Q: What does r²SCAN + SOC give for hole transport in triclinic Bi4 O11 V2 in P1̄, triclinic?
A: The Seebeck coefficient α for a doping density of 1e+18/cm³ at 600 K is 742 μV K⁻¹, the Seebeck coefficient α for a doping density of 1e+19/cm³ at 600 K is 544 μV K⁻¹, the Seebeck coefficient α for a doping density of 1e+20/cm³ at 600 K is 346 μV K⁻¹ and the Seebeck coefficient α for a doping density of 1e+21/cm³ at 600 K is 154 μV K⁻¹.

Task: estimate the r²SCAN + SOC result for conduction-band electrons in orthorhombic F3 Ga1 in Cmcm, orthorhombic.
Answer: Seebeck coefficient α for a doping density of 1e+18/cm³ at 600 K -498 μV K⁻¹, Seebeck coefficient α for a doping density of 1e+19/cm³ at 600 K -302 μV K⁻¹ and Seebeck coefficient α for a doping density of 1e+20/cm³ at 600 K -127 μV K⁻¹

Task: estimate the HSE06 + SOC result for hole transport in orthorhombic In1 O4 Ta1 in Cmmm, orthorhombic.
Answer: Seebeck coefficient α for a doping density of 1e+18/cm³ at 600 K 694 μV K⁻¹, Seebeck coefficient α for a doping density of 1e+19/cm³ at 600 K 496 μV K⁻¹, Seebeck coefficient α for a doping density of 1e+20/cm³ at 600 K 304 μV K⁻¹ and Seebeck coefficient α for a doping density of 1e+21/cm³ at 600 K 162 μV K⁻¹

Q: What does HSE06 + SOC give for conduction-band electrons in orthorhombic ordered SnSe₀.₅S₀.₅ in Pmn2₁, orthorhombic?
A: The Seebeck coefficient α for a doping density of 1e+18/cm³ at 600 K is -478 μV K⁻¹, the Seebeck coefficient α for a doping density of 1e+19/cm³ at 600 K is -285 μV K⁻¹, the Seebeck coefficient α for a doping density of 1e+20/cm³ at 600 K is -141 μV K⁻¹ and the Seebeck coefficient α for a doping density of 1e+21/cm³ at 600 K is -74 μV K⁻¹.

Q: What does r²SCAN + SOC give for conduction-band electrons in monoclinic K1 La1 O3 Pd1 in C2/m, monoclinic (remark: The undoped crystal's own electrons and holes change the coefficient by 10 μV/K or more up to 10¹⁸ per cm³ at 600 K and up to 10¹⁹ at 900 K, and the second set's often at heavier doping and lower temperature too. Those values hang on the gap, and on giving electrons and holes the same relaxation time. r2SCAN usually makes a gap too narrow. HSE06 gives these bands a gap of 2.19 eV)?
A: The Seebeck coefficient α for a doping density of 1e+18/cm³ at 600 K is -588 μV K⁻¹, the Seebeck coefficient α for a doping density of 1e+19/cm³ at 600 K is -449 μV K⁻¹, the Seebeck coefficient α for a doping density of 1e+20/cm³ at 600 K is -255 μV K⁻¹ and the Seebeck coefficient α for a doping density of 1e+21/cm³ at 600 K is -89 μV K⁻¹.

Task: estimate the r²SCAN + SOC result for conduction-band electrons in monoclinic F2 La2 O7 Ta2 in C2/m, monoclinic.
Answer: Seebeck coefficient α for a doping density of 1e+18/cm³ at 600 K -747 μV K⁻¹, Seebeck coefficient α for a doping density of 1e+19/cm³ at 600 K -548 μV K⁻¹, Seebeck coefficient α for a doping density of 1e+20/cm³ at 600 K -350 μV K⁻¹ and Seebeck coefficient α for a doping density of 1e+21/cm³ at 600 K -149 μV K⁻¹

Q: What does HSE06 + SOC give for conduction-band electrons in monoclinic As2 O8 Sr1 Zr1 in C2/m, monoclinic?
A: The Seebeck coefficient α for a doping density of 1e+18/cm³ at 600 K is -626 μV K⁻¹, the Seebeck coefficient α for a doping density of 1e+19/cm³ at 600 K is -428 μV K⁻¹, the Seebeck coefficient α for a doping density of 1e+20/cm³ at 600 K is -232 μV K⁻¹ and the Seebeck coefficient α for a doping density of 1e+21/cm³ at 600 K is -60 μV K⁻¹.

Q: What does r²SCAN + SOC give for hole transport in rhombohedral As2 Ru3 Ti2 in R3m, rhombohedral (remark: The undoped crystal's own electrons and holes change the coefficient by 10 μV/K or more up to 10¹⁸ per cm³ at 600 K and up to 10¹⁹ at 900 K, and the second set's often at heavier doping and lower temperature too. Those values hang on the gap, and on giving electrons and holes the same relaxation time. r2SCAN usually makes a gap too narrow. HSE06 gives these bands a gap of 0.86 eV)?
A: The Seebeck coefficient α for a doping density of 1e+18/cm³ at 600 K is 373 μV K⁻¹, the Seebeck coefficient α for a doping density of 1e+19/cm³ at 600 K is 371 μV K⁻¹, the Seebeck coefficient α for a doping density of 1e+20/cm³ at 600 K is 201 μV K⁻¹ and the Seebeck coefficient α for a doping density of 1e+21/cm³ at 600 K is 78 μV K⁻¹.

Q: What does HSE06 + SOC give for conduction-band electrons in orthorhombic Cl3 Hg1 Na1 in Pnma, orthorhombic?
A: The Seebeck coefficient α for a doping density of 1e+18/cm³ at 600 K is -506 μV K⁻¹, the Seebeck coefficient α for a doping density of 1e+19/cm³ at 600 K is -310 μV K⁻¹ and the Seebeck coefficient α for a doping density of 1e+20/cm³ at 600 K is -132 μV K⁻¹.

Q: What does r²SCAN + SOC give for hole transport in orthorhombic Al4 La2 O9 in Pbam, orthorhombic (remark: The holes are so heavy that they may hop rather than move in bands, which the calculation assumes)?
A: The Seebeck coefficient α for a doping density of 1e+18/cm³ at 600 K is 814 μV K⁻¹, the Seebeck coefficient α for a doping density of 1e+19/cm³ at 600 K is 615 μV K⁻¹, the Seebeck coefficient α for a doping density of 1e+20/cm³ at 600 K is 417 μV K⁻¹ and the Seebeck coefficient α for a doping density of 1e+21/cm³ at 600 K is 217 μV K⁻¹.

Q: What does r²SCAN + SOC give for conduction-band electrons in hexagonal Ge3 Nd2 Zn6 in P6̄2m, hexagonal (remark: The undoped crystal's own electrons and holes change the coefficient by 10 μV/K or more up to 10²¹ per cm³ at 300 K, up to 10²¹ at 600 K and up to 10²¹ at 900 K, and the second set's often at heavier doping and lower temperature too. Those values hang on the overlap, and on giving electrons and holes the same relaxation time. r2SCAN can close a real gap)?
A: The Seebeck coefficient α for a doping density of 1e+18/cm³ at 600 K is -16 μV K⁻¹, the Seebeck coefficient α for a doping density of 1e+19/cm³ at 600 K is -17 μV K⁻¹, the Seebeck coefficient α for a doping density of 1e+20/cm³ at 600 K is -20 μV K⁻¹ and the Seebeck coefficient α for a doping density of 1e+21/cm³ at 600 K is -25 μV K⁻¹.

Task: estimate the HSE06 + SOC result for holes in MgZnTe2 in Pmn21.
Answer: Seebeck coefficient α for a doping density of 1e+18/cm³ at 600 K 586 μV K⁻¹, Seebeck coefficient α for a doping density of 1e+19/cm³ at 600 K 390 μV K⁻¹, Seebeck coefficient α for a doping density of 1e+20/cm³ at 600 K 204 μV K⁻¹ and Seebeck coefficient α for a doping density of 1e+21/cm³ at 600 K 66 μV K⁻¹

Q: What does r²SCAN + SOC give for hole transport in monoclinic Ba1 Ga1 Ge1 N1 Sr1 in P2₁/m, monoclinic (remark: The undoped crystal's own electrons and holes change the coefficient by 10 μV/K or more up to 10¹⁹ per cm³ at 300 K, up to 10²⁰ at 600 K and up to 10²⁰ at 900 K, and the second set's often at heavier doping and lower temperature too. Those values hang on the gap, and on giving electrons and holes the same relaxation time. r2SCAN usually makes a gap too narrow. HSE06 gives these bands a gap of 0.37 eV)?
A: The Seebeck coefficient α for a doping density of 1e+18/cm³ at 600 K is 94 μV K⁻¹, the Seebeck coefficient α for a doping density of 1e+19/cm³ at 600 K is 129 μV K⁻¹, the Seebeck coefficient α for a doping density of 1e+20/cm³ at 600 K is 156 μV K⁻¹ and the Seebeck coefficient α for a doping density of 1e+21/cm³ at 600 K is 30 μV K⁻¹.

Q: What does HSE06 give for hole transport in PbFCl-type PrOCl?
A: The Seebeck coefficient α for a doping density of 1e+18/cm³ at 600 K is 836 μV K⁻¹, the Seebeck coefficient α for a doping density of 1e+19/cm³ at 600 K is 638 μV K⁻¹, the Seebeck coefficient α for a doping density of 1e+20/cm³ at 600 K is 439 μV K⁻¹ and the Seebeck coefficient α for a doping density of 1e+21/cm³ at 600 K is 242 μV K⁻¹.

Task: estimate the HSE06 + SOC result for conduction-band electrons in weberite Sr₂Sb₂O₇.
Answer: Seebeck coefficient α for a doping density of 1e+18/cm³ at 600 K -442 μV K⁻¹, Seebeck coefficient α for a doping density of 1e+19/cm³ at 600 K -248 μV K⁻¹ and Seebeck coefficient α for a doping density of 1e+20/cm³ at 600 K -90 μV K⁻¹

Q: What does r²SCAN + SOC give for conduction-band electrons in double perovskite La₂MgGeO₆?
A: The Seebeck coefficient α for a doping density of 1e+18/cm³ at 600 K is -728 μV K⁻¹, the Seebeck coefficient α for a doping density of 1e+19/cm³ at 600 K is -529 μV K⁻¹, the Seebeck coefficient α for a doping density of 1e+20/cm³ at 600 K is -333 μV K⁻¹ and the Seebeck coefficient α for a doping density of 1e+21/cm³ at 600 K is -150 μV K⁻¹.